Calculated properties

crystal	symmetry	system	method	remark	result	lab value
lithium metavanadate	C2/m	-	r²SCAN+rVV10	-	net magnetization 0.0 Bohr magnetons per atom	-
BeCaSi	P4/nmm	-	r2SCAN meta-GGA	-	average volume per atom 18 Å³ per atom	-
alpha-sodium hydroxide	Cmcm	[100] axis strained by -1.5%, remaining dimensions unchanged	LAK	doubtful: the cells may differ in a second way, such as a distortion that only some of them made, so their differences needn't come from the stated change	theoretical smallest direct gap 3.752 eV	-
YCuTe2	P3m1	-	r2SCAN meta-GGA	-	net magnetization 0.0 Bohr magnetons per atom	-
zinc-blende cadmium telluride	-	-	DFT (PBEsol)	-	B0 42 GPa	bulk modulus = 42 GPa (cubic ZnS type, mean cation polyhedral modulus, equals crystal's by symmetry)
antiperovskite HgMn3N	Pm-3m	double counting: fixed, kelvin: 600	PBEsol+DMFT at 600 K with a fixed double counting	-	proportion of states on the magnetic ions at the poorer edge of the DMFT band gap, defined as 0 if the gap is absent or set by a broad band 0.0 %	-
SnCaRb2Po4	I-42m	-	r²SCAN+rVV10	-	net magnetization 0.0 Bohr magnetons per atom	-
berndtite (tin disulfide)	P-3m1	under biaxial strain of +1.6% in the (0001) plane	PBE+D3(BJ)	-	lattice parameter along the a axis 3.727 Å; unit-cell parameter c 5.714 Å; D_calc 4.418 g/cc; nearest-neighbor distance averaged over all atoms 2.599 Å; minimum first-shell distance around S 2.599 Å; distance from sulfur to the furthest atom in its first coordination sphere 2.599 Å	unstrained SnS2 (CdI2 type, P-3m1): a = 3.649, c = 5.902 Å (single crystal, X-ray diffraction); unstrained SnS2 (hexagonal, P-3m1): density = 4.51 g/cm³
lanthanum chromate(V)	P21/c	-	r²SCAN+U	the magnetic order is undecided	site magnetic moment (max.) 0.77 Bohr magnetons; magnetization 0.14 T; lowest energy among non-FM spin configurations, referenced to FM 2 meV per magnetic atom	-
beryllium chloride	P-3m1	nanosheet, N = 3 layers	PET-OMat-S+D3(BJ) (machine-learned potential)	-	energy of cleavage 0.2 J/m²	-
filled skutterudite Fe4LaSb12	-	Co substitutional on Fe, doped with 25% cobalt	DFT (PBEsol)	doubtful: the average over energy may be far from the value at the Fermi level itself, and can even change the other way	density of states N(E) averaged over approximately EF ± 0.4 eV 0.157 states/eV per atom	-
CoYBN	P4/nmm	-	r2SCAN meta-GGA	-	net magnetization 0.0 Bohr magnetons per atom	-